{"formula": "Sc2Pt2Al3Ge", "sg": "Cm", "xc": "DFT (r2SCAN)", "density of states at the Fermi level [per eV per atom]": 0.24}
{"formula": "ordered Hf0.75Zr0.25Co", "sg": "R-3m", "xc": "DFT (r2SCAN)", "density of states at the Fermi level [per eV per atom]": 0.40}
{"formula": "BaSr2Pt", "sg": "Cmcm", "xc": "r2SCAN+rVV10", "density of states at the Fermi level [per eV per atom]": 0.52}
{"formula": "Sc4SiCBi", "sg": "Cmcm", "xc": "DFT (r2SCAN)", "density of states at the Fermi level [per eV per atom]": 0.69}
{"formula": "Zr2Bi", "sg": "Cmcm", "xc": "DFT (r2SCAN)", "density of states at the Fermi level [per eV per atom]": 0.71}
{"formula": "La11Pd4Zn9", "sg": "Cmmm", "xc": "DFT (r2SCAN)", "density of states at the Fermi level [per eV per atom]": 0.76}
{"formula": "Zr3NiAs2", "sg": "Pnma", "xc": "DFT (r2SCAN)", "density of states at the Fermi level [per eV per atom]": 0.53}
{"formula": "Pd4CuAl", "sg": "Cmmm", "xc": "DFT (r2SCAN)", "density of states at the Fermi level [per eV per atom]": 0.32}
{"formula": "Ba2Bi3Sb2", "sg": "C2/m", "xc": "r2SCAN+rVV10", "density of states at the Fermi level [per eV per atom]": 0.40}
{"formula": "Zr2MnRh", "sg": "Fm-3m", "xc": "DFT (r2SCAN)", "density of states at the Fermi level [per eV per atom]": 1.07}
{"formula": "TiNi5P", "sg": "P4/mmm", "xc": "DFT (r2SCAN)", "density of states at the Fermi level [per eV per atom]": 0.49}
{"formula": "Ta4C3N", "sg": "Pm-3m", "xc": "DFT (r2SCAN)", "density of states at the Fermi level [per eV per atom]": 0.33}
{"formula": "LaAg5", "sg": "P6/mmm", "xc": "DFT (r2SCAN)", "density of states at the Fermi level [per eV per atom]": 0.52}
{"formula": "Ca3Zn6Ge5", "sg": "Pmmn", "xc": "DFT (r2SCAN)", "density of states at the Fermi level [per eV per atom]": 0.23}
{"formula": "LaYIn6", "sg": "P-6m2", "xc": "DFT (r2SCAN)", "density of states at the Fermi level [per eV per atom]": 0.36}
{"formula": "La2MnPt9", "sg": "P4/mmm", "xc": "DFT (r2SCAN)", "density of states at the Fermi level [per eV per atom]": 0.72}
{"formula": "BaNiGe3", "sg": "Cmcm", "xc": "DFT (r2SCAN)", "density of states at the Fermi level [per eV per atom]": 0.42}
{"formula": "NaAg2SbBr8", "sg": "P2/m", "xc": "r2SCAN+rVV10", "density of states at the Fermi level [per eV per atom]": 0.51}
{"formula": "ScNb5Ru6", "sg": "P2/m", "xc": "DFT (r2SCAN)", "density of states at the Fermi level [per eV per atom]": 0.80}
{"formula": "V6Mo", "sg": "R-3", "xc": "DFT (r2SCAN)", "density of states at the Fermi level [per eV per atom]": 1.34}
{"formula": "Sc4Pd3Pt", "sg": "R-3m", "xc": "DFT (r2SCAN)", "density of states at the Fermi level [per eV per atom]": 0.60}
{"formula": "Mn5Rh6Ga", "sg": "Immm", "xc": "DFT (r2SCAN)", "density of states at the Fermi level [per eV per atom]": 0.47}
{"formula": "Mg5RhIr2", "sg": "Pbam", "xc": "DFT (r2SCAN)", "density of states at the Fermi level [per eV per atom]": 0.23}
{"formula": "Sr2InBiP", "sg": "P2_1/m", "xc": "r2SCAN+rVV10", "density of states at the Fermi level [per eV per atom]": 0.41}